Compound	Space group	Functional	Remark	Result
TaRhSi	#62	r²SCAN with spin–orbit coupling	The undoped crystal's own electrons and holes change the coefficient by 10 μV/K or more up to 10²¹ per cm³ at 300 K, up to 10²¹ at 600 K and up to 10²¹ at 900 K, and the second set's often at heavier doping and lower temperature too. Those values hang on the overlap, and on giving electrons and holes the same relaxation time. HSE06 gives these bands no gap	Seebeck coefficient Sc of the undoped material at 300 K 10 μV K⁻¹; Seebeck coefficient Sc of the undoped material at 600 K 4 μV K⁻¹; Seebeck coefficient Sc of the undoped material at 900 K -5 μV K⁻¹
Ba3HfNb4O15	#100	r²SCANh	-	magnetic moment per atom 0.00 μ_B/atom
Hf2TiZn5	#139	r2SCAN	-	avg. Bader vol. (Hf) 16.5 Å^3; avg. Bader vol. (Ti) 11.6 Å^3; avg. Bader vol. (Zn) 16.7 Å^3
K2CdNp3O12	#2	r²SCAN+U	-	total spin magnetization with SOC 0.94 μB per formula unit